Calculated properties

| Crystal | Symmetry | Method | Remark | Result |
|---|---|---|---|---|
| AgCuHgSnS4 | I-4 | DFT (r2SCAN) | - | unit cell volume (Z = 2) 366.7 Å³ |
| D023 Pd3In | - | DFT (r2SCAN) | - | unit cell volume 256.8 Å³; number of formula units Z 4 |
| tetragonal Cu1 Ga2 V1 | P4/mmm, no. 123 | PET-OMAD-S (machine-learned potential) | - | unit cell volume 52.79 Å³; number of formula units Z 1 |
| cubic Mn4 Mo1 Ti1 | F-43m, no. 216 | PET-OMat-S (machine-learned potential) | - | unit cell volume 299.7 Å³; number of atoms in the cell 24 |
| trigonal Cu1 S1 Se1 Y1 | P3m1, no. 156 | DFT (r2SCAN) | - | unit cell volume 87.24 Å³; number of formula units Z 1 |
| Y2PtPd | Fm-3m | DFT (PBEsol) | - | unit cell volume (16 atoms) 329.6 Å³; volume per atom 20.60 Å³ |
| orthorhombic H4 Hf1 Zr1 | Imma, no. 74 | PET-MAD-S 1.6 (machine-learned potential) | doubtful: it relaxed to a cell whose proportions differ from the given one's by over 8% | unit cell volume 431.4 Å³; number of atoms in the cell 48 |
| hexagonal K1 S2 Yb1 | P63/mmc, no. 194 | MS2 | - | unit cell volume (8 atoms) 197.2 Å³; volume per atom 24.65 Å³ |
| orthorhombic Li2 Mn1 O3 | Fddd, no. 70 | r²SCAN+U | - | unit cell volume 786.2 Å³; number of atoms in the cell 96; volume per atom 8.190 Å³ |
| LuNi4Si | Cmmm | DFT (r2SCAN) | - | unit cell volume 155.3 Å³; number of formula units Z 2 |
| cubic I6 Rb2 Te1 | Fm-3m, no. 225 | r²SCAN+rVV10 | - | unit cell volume 1553 Å³; number of formula units Z 4; volume per atom 43.14 Å³ |
| orthorhombic Ga1 In1 N4 Sc2 | Pmm2, no. 25 | MACE-MPA-0 (machine-learned potential) | - | unit cell volume 91.14 Å³; number of formula units Z 1; volume per atom 11.39 Å³ |